At the r2SCAN+rVV10 with HSE06 band edges level, cubic HfPdSn(100)/cubic SrTiO3(100) shows a valence offset (film less substrate) of 3.24 eV and a conduction offset (film less substrate) of 0.482 eV.
At the r2SCAN+rVV10 with HSE06 band edges level, orthorhombic InS(010)/orthorhombic SnS(100), coincidence cell 2 shows a valence offset (film less substrate) of -1.62 eV and a conduction offset (film less substrate) of -0.961 eV.
According to r2SCAN+rVV10 with HSE06 band edges, P21/c La2SiO5(100) on Aea2 Si2CN4(100) has a valence offset (film less substrate) of 0.06 eV and a conduction offset (film less substrate) of 0.54 eV.
At the r2SCAN+rVV10 with HSE06 band edges level, Immm Li2PdO2(001) on P42/mnm SnO2(101), fit 2 shows a valence offset (film less substrate) of 1.34 eV and a conduction offset (film less substrate) of 1.74 eV.
At the r2SCAN+rVV10 with HSE06 band edges level, orthorhombic SrBi2Ta2O9(100)/orthorhombic Sr3Sn2O7(100) shows a valence offset (film less substrate) of 0.180 eV and a conduction offset (film less substrate) of -0.215 eV.
According to r2SCAN+rVV10 with HSE06 band edges, cubic BN(110)/monoclinic Nb2O5(100) has a valence offset (film less substrate) of 1.84 eV and a conduction offset (film less substrate) of 3.53 eV.
According to r2SCAN+rVV10 with HSE06 band edges, Ia-3 Y2O3(110) on F-43m GaSb(110) has a valence offset (film less substrate) of -2.73 eV and a conduction offset (film less substrate) of 2.34 eV.
According to r2SCAN+rVV10 with HSE06 band edges, C-type Dy2O3(110)/tetragonal Ga2AsP(112) [zincblende (110)] (remark: 4f levels left out) has a valence offset (film less substrate) of -3.11 eV and a conduction offset (film less substrate) of 0.619 eV.
According to r2SCAN+rVV10 with HSE06 band edges, rhombohedral AlF3(01-12)/tetragonal Zr3GeO8(001) has a valence offset (film less substrate) of -1.97 eV and a conduction offset (film less substrate) of 3.06 eV.
At the r2SCAN+rVV10 with HSE06 band edges level, monoclinic Al2O3(100)/rhombohedral InSe(0001) shows a valence offset (film less substrate) of -2.22 eV and a conduction offset (film less substrate) of 3.30 eV.
At the r2SCAN+rVV10 with HSE06 band edges level, cubic BaZrO3(100)/cubic PtP2(100) shows a valence offset (film less substrate) of -2.18 eV and a conduction offset (film less substrate) of 0.738 eV.
According to r2SCAN+rVV10 with HSE06 band edges, Fm-3m Rb2Se(111) on P4mm PbTiO3(100) has a valence offset (film less substrate) of 1.56 eV and a conduction offset (film less substrate) of 1.34 eV.